* HfCo4Au (F-43m): DFT-r2SCAN ε″ (interband, 3 eV) 16, ε″ (interband, 5 eV) 10